LaCuOTe (lanthanum copper oxytelluride) (P4/nmm, No. 129) by DFT-HSE06 => calculated minimum direct energy gap 2.29 eV; vs measured: band gap = 2.31 eV (298 K, bulk sample)
Ba2CrTiO6 (I4/mmm, No. 139) by DFT-HSE06 => calculated minimum direct energy gap 1.37 eV
Rb3CaMg2Br9 (P-3m1) by DFT-HSE06 => calculated minimum direct energy gap 4.99 eV, calculated Eg^SOC 4.71 eV, calculated Eg^dir (with SOC) 4.93 eV
KSr2LaSe4 (P2/m, No. 10) by DFT-HSE06 => calculated minimum direct energy gap 2.20 eV, calculated Eg^SOC 2.06 eV, calculated Eg^dir (with SOC) 2.06 eV
CuAgAsP3 (P2_1/c, No. 14) by DFT-HSE06 => calculated minimum direct energy gap 1.14 eV
CuGePS (Pca21) by DFT-HSE06 => calculated minimum direct energy gap 1.57 eV
Hf2ON2 (C2/m, No. 12) by DFT-HSE06 => calculated minimum direct energy gap 3.20 eV, calculated Eg^SOC 2.82 eV, calculated Eg^dir (with SOC) 3.15 eV
Rb3Hg2Br7 (Cmmm) by DFT-HSE06 => calculated minimum direct energy gap 1.68 eV, calculated Eg^SOC 0.66 eV, calculated Eg^dir (with SOC) 1.60 eV
KLiTiSe3 (C2/c, No. 15) by DFT-HSE06 => calculated minimum direct energy gap 1.51 eV, calculated Eg^SOC 1.51 eV
Sc3AlTa4O16 (P-1) by r2SCANh => calculated minimum direct energy gap 3.96 eV, calculated density 6.91 g/cm³, energy above the convex hull of competing phases 56 meV/atom
CaWO4 (calcium wolframate) (Cmcm, No. 63) by r2SCAN0 => calculated minimum direct energy gap 7.33 eV, calculated density 5.42 g/cm³, energy above the convex hull of competing phases 97 meV/atom; vs measured: CaWO4 (scheelite, I41/a): density = 6.1 g/cm³ (single crystal)
HgCl2 (mercury dichloride) (Pnma, No. 62), using the r2SCAN-rVV10 relaxed structure by G0W0 from HSE06 => calculated minimum direct energy gap 5.52 eV; vs measured: band gap = 4.4 eV